Computed values

Within r²SCAN+rVV10, the In_Sn–Sn_In double antisite in In4S4Sn (Pa-3) (charge: 0) is found to have a formation energy of a pair of neighbouring anti-site defects of 0.64 eV. SrMg2Ga2N4 (Cm) was studied in HSE06 hybrid DFT, where its magnetic moment per atom equals 0.00 Bohr magnetons per atom. BiCaO3 (R3) was studied in r²SCAN with spin–orbit coupling (remark: The undoped crystal's own electrons and holes change the coefficient by 10 μV/K or more up to 10¹⁹ per cm³ at 900 K, and the second set's often at heavier doping and lower temperature too. Those values hang on the gap, and on giving electrons and holes the same relaxation time. r2SCAN usually makes a gap too narrow. HSE06 gives these bands a gap of 1.66 eV), where its σ/τ at zero doping and T = 600 K equals 0.00039 ×10¹⁸ per Ω m s and its σ/τ at zero doping and T = 900 K equals 0.023 ×10¹⁸ per Ω m s. Within DFT-LDA, AgCo4Fe (Pmm2) is found to have a magnetic moment per atom of 1.46 Bohr magnetons per atom.